WC gives LiO2RbZn [P3m1] a cell volume of 67.09 Å³ and a number of atoms in the cell of 5.
r2SCAN predicts that potassium yttrium carbonate [C2/c] has a cell volume V of 534.4 Å³ and a number of formula units Z of 4.
r2SCAN gives Mo2O6Pb [P4/mmm] a volume of the conventional unit cell (Z = 1) of 118.3 Å³.
r2SCAN gives Ga8Sn [I4/mmm] a conventional cell volume of 343.8 Å³ and a number of atoms in the cell of 18.
r2SCAN+U predicts that KMoO2 [R-3m] has a unit-cell volume (hexagonal axes) of 165.4 Å³ and a number of formula units Z of 3.
r2SCAN+rVV10 gives Bi3Na3Tl2 [Cmcm] a volume of the unit cell (32 atoms) of 988.8 Å³ and a volume per atom of 30.90 Å³.
MACE-MPA-0 (machine-learned potential) predicts that CaCo2GeP [I4mm] has a unit cell volume (10 atoms) of 153.7 Å³.
PBEsol gives Ge2SnTe4 [C2/m] a conventional cell volume (Z = 2) of 405.9 Å³ and a volume per atom of 29.00 Å³.